DFT results

compound  symmetry  theory  remark  result
La3CSb  Pnma  DFT-r2SCAN  -  conventional cell volume 556.2 Å³; number of atoms in the cell 20
RbCdAs  P4/nmm  DFT-r2SCAN  -  cell volume V 177.6 Å³; number of atoms in the cell 6
LaPt2Cd2  I4/mmm  DFT-PBEsol  -  unit-cell volume 213.1 Å³; number of formula units Z 2
AlO(NO3)  P-1  r2SCAN+rVV10  -  unit-cell volume 253.4 Å³; number of formula units Z 4
HgIn2Se2 (mercury indium selenide)  R-3m  vdW-DF3-opt2  -  volume of the unit cell (hexagonal axes) 469.5 Å³; number of formula units Z 3; volume per atom 31.30 Å³
V-Mn-Fe compound VMnFe  P4/nmm  DFT-PBEsol  -  unit cell volume 67.78 Å³; number of formula units Z 2; volume per atom 11.30 Å³
CaSnF6  Fm-3m  DFT-PBEsol  -  cell volume V 600.2 Å³; number of atoms in the cell 32; volume per atom 18.76 Å³
modderite (CoAs)  -  HISS+SOC  -  volume of the unit cell (8 atoms) 101.1 Å³; volume per atom 12.64 Å³
NaLaZn3CdP4  Pm  PET-MAD-S 1.6 (machine-learned potential)  -  unit-cell volume 204.3 Å³; number of formula units Z 1
TiNbCo2Si4  P-4m2  SevenNet-0 (machine-learned potential)  -  unit cell volume (Z = 1) 107.3 Å³
W-Nb-Fe compound WNbFe  Imma  DFT-HSE06  doubtful  unit cell volume 186.0 Å³; number of formula units Z 4
Cs2ZnSnCl6  Fm-3m  r2SCAN+rVV10  -  unit cell volume 1146 Å³; number of atoms in the cell 40
Cd3AsCl3  Pnma  r2SCAN+rVV10  -  cell volume V (28 atoms) 747.9 Å³
RbGdBeTe3  Cmcm  r2SCAN+rVV10  -  unit cell volume (24 atoms) 799.0 Å³
KCdCl3 (potassium cadmium chloride)  Pm-3m  PET-OMAD-S (machine-learned potential)  -  unit cell volume (Z = 1) 137.1 Å³
Ga7P4As3  R3m  MACE-MPA-0 (machine-learned potential)  -  unit cell volume (hexagonal axes, Z = 3) 925.2 Å³; volume per atom 22.03 Å³
InGaS2 (indium gallium sulfide)  I4/mcm  PET-OMat-S (machine-learned potential)  -  unit cell volume 387.5 Å³; number of atoms in the cell 16
CrFeCo4Ge2  R-3m  PET-OMat-S (machine-learned potential)  -  unit cell volume (hexagonal axes, Z = 3) 284.7 Å³; volume per atom 11.86 Å³
L12 AuCu3  Pm-3m  EAM (force field)  -  unit cell volume 52.11 Å³; number of atoms in the cell 4
CdBi2S4 (cadmium bismuth sulfide)  R-3m  PET-MAD-S 1.6+D3(BJ) (machine-learned potential)  -  volume of the unit cell (hexagonal axes) 506.5 Å³; number of formula units Z 3; volume per atom 24.12 Å³
V-Rh-Pt compound V3RhPt4  Amm2  DFT-r2SCAN  -  unit cell volume (Z = 2) 226.3 Å³
Sc-Bi compound Sc2Bi  P4/nmm  MACE-MPA-0 (machine-learned potential)  -  unit cell volume 148.1 Å³; number of atoms in the cell 6
Rb-Cu-Bi compound Rb2CuBi  Cmcm  DFT-PBEsol  -  unit cell volume (Z = 4) 587.1 Å³
Ta5C2PCl  P-3m1  r2SCAN+rVV10  -  unit-cell volume 264.6 Å³; number of atoms in the cell 18